{"compound": "K2Au3", "space_group": "No. 71", "method": "r²SCAN", "worst-axis resistivity scaling figure of merit ρ_0 × λ [×10⁻¹⁶ Ω m²]": 60.3}
{"compound": "CoNiAs4", "space_group": "No. 10", "system": "(110) face, terminated by 2 As over CoNi", "method": "r²SCAN", "surface formation energy [J/m^2]": 0.86}
{"compound": "Na2Mo2O7", "space_group": "No. 2", "method": "r²SCAN", "splitting of the top two valence bands [eV]": 0.00}
{"compound": "V4Ru5Si", "space_group": "P4/mmm", "method": "r²SCAN", "ε_2^inter(0.5 eV)": 86, "ε_2^inter(0.75 eV)": 46, "ε_2^inter(1 eV)": 33, "ε_2^inter(1.25 eV)": 28, "ε_2^inter(1.5 eV)": 29, "ε_2^inter(2 eV)": 32}
{"compound": "ordered GaTe0.5S0.5", "space_group": "No. 12", "system": "atomically thin sheet, layer count 1", "method": "HSE06+D3", "cleavage energy [J/m^2]": 0.17}
{"compound": "Rb5O2Br", "space_group": "No. 63", "method": "r2SCAN+rVV10 shifted to the HSE06 gap", "refractive index in the long-wavelength limit": 1.75, "electronic contribution to the dielectric constant": 3.07, "n(589 nm)": 1.96, "optical anisotropy Δn in the long-wavelength limit": 0.163, "589 nm birefringence": 0.428, "photon energy hν at the 1 per micron onset of direct absorption [eV]": 1.87}
{"compound": "Pt2NiAl", "space_group": "No. 139", "method": "r²SCAN", "Ni-projected spin moment magnitude from a calculation with spin-orbit coupling [Bohr magnetons]": 0.78, "net spin moment with SOC [μB per formula unit]": 0.94}
{"compound": "β-NaN3", "system": "starting from the R3m structure", "method": "WC", "structural energy difference relative to the R-3m form [meV per atom]": 0.00}
{"compound": "NaMnAs", "space_group": "No. 129", "system": "double counting: following, kelvin: 600", "method": "PBEsol+DMFT at 600 K", "minimum of the magnetic-ion character at the VBM and at the CBM (DMFT, 0 if gapless or if the gap is set by a wide band) [%]": 43}
{"compound": "HfO2", "space_group": "P42/nmc", "system": "Ni on Hf's site", "method": "r2SCAN with HSE06 band edges", "remark": "further charges may be stable", "zero-phonon line for electron capture in charge state -1 [eV]": 4.25, "lattice relaxation energy for electron capture by the -1 charge state [eV]": 0.94, "mean phonon energy E_ph for capture of an electron by the -1 charge state [meV]": 56, "classical electron capture barrier for charge state -1 [eV]": 2.90, "peak photon energy emitted if electron capture by the -1 charge state is radiative [eV]": 3.30, "PL band width W(300 K) for electron capture by the -1 state [eV]": 0.61}
{"compound": "AgMgCl4", "space_group": "No. 14", "method": "r2SCAN+rVV10", "mean Bader atomic volume of silver [Å^3]": 16.3, "mean Bader atomic volume of magnesium [Å^3]": 5.5, "mean Bader atomic volume of chlorine [Å^3]": 28.7}
{"compound": "W2CoNi2Si4", "space_group": "P3m1", "method": "PET-OMat-S (machine-learned potential)", "enthalpy of formation [eV per atom]": -0.03}
{"compound": "LuTaC2", "space_group": "No. 166", "method": "r²SCAN", "crystal density [g/cm^3]": 12.68, "signed distance to the hull of all other phases (positive above) [meV per atom]": -97, "cohesive energy E_c [eV per atom]": 7.63, "DOS at the Fermi level [per eV per atom]": 0.13}
{"compound": "LiZrCoPb", "space_group": "P4/nmm", "method": "HSE", "remark": "doubtful: it includes the strain energy of another functional's geometry", "energy difference ΔE with respect to the F-43m ordered configuration [meV per atom]": 177.6}
{"compound": "C9H10HoNO9", "space_group": "No. 2", "method": "HSE", "remark": "4f levels left out", "calculated direct band gap [eV]": 3.75}
{"compound": "Ti4W2C3S3", "space_group": "No. 15", "method": "r²SCAN", "mean atoms-in-molecules (AIM) charge on Ti [e]": 1.62, "mean atoms-in-molecules (AIM) charge on W [e]": 1.38, "mean atoms-in-molecules (AIM) charge on C [e]": -1.86, "mean atoms-in-molecules (AIM) charge on S [e]": -1.23}
{"compound": "Sc6TeSe2S3", "space_group": "No. 12", "method": "r²SCAN", "electric field gradient V_zz at Te [×10²¹ V/m²]": 4.83, "Te-site field-gradient asymmetry parameter": 0.33, "electric field gradient V_zz at Se [×10²¹ V/m²]": 3.88, "Se-site field-gradient asymmetry parameter": 0.20}
{"compound": "Ag4HgGe2S7", "space_group": "No. 9", "system": "free holes", "method": "r2SCAN + SOC", "remark": "The undoped crystal's own electrons and holes change the coefficient by 10 μV/K or more up to 10¹⁹ per cm³ at 900 K, and the second set's often at heavier doping and lower temperature too. Those values, of which some even have their sign reversed, hang on the gap, and on giving electrons and holes the same relaxation time. r2SCAN usually makes a gap too narrow. HSE06 gives these bands a gap of 1.62 eV", "peak thermoelectric power factor per relaxation time at 300 K [×10¹⁰ W/(m K² s)]": 6.2, "peak thermoelectric power factor per relaxation time at 600 K [×10¹⁰ W/(m K² s)]": 8.1, "peak thermoelectric power factor per relaxation time at 900 K [×10¹⁰ W/(m K² s)]": 8.3}
{"compound": "α-Ta2C", "system": "gallium-on-tantalum substitution, 5.56% Ga doping", "method": "r2SCAN-L", "electronic density of states near the Fermi level (within about 0.4 eV) [states/eV per atom]": 0.281}
{"compound": "RhGaAl2", "space_group": "No. 63", "method": "r²SCAN", "ε_1 at 633 nm": 4.7, "ε″(633 nm)": 23}
{"compound": "LaZn3Ge", "space_group": "No. 63", "method": "r²SCAN", "ε_2^inter(0.5 eV)": 29, "ε_2^inter(0.75 eV)": 33, "ε_2^inter(1 eV)": 30, "ε_2^inter(1.25 eV)": 26, "ε_2^inter(1.5 eV)": 21, "ε_2^inter(2 eV)": 21}
{"compound": "La3GaTe2", "space_group": "No. 70", "method": "r2SCAN+rVV10", "magnetization M [μ_B/atom]": 0.00}
{"compound": "Ca8Bi5Te", "space_group": "No. 82", "method": "r2SCAN+rVV10", "volume [Å³/atom]": 31.3}
{"compound": "Hg3BeS4", "space_group": "No. 121", "system": "(001) face, terminated by a half layer of Hg over 2 S, from the bulk band edges", "method": "HSE", "surface electron affinity (EA) [eV]": 4.57}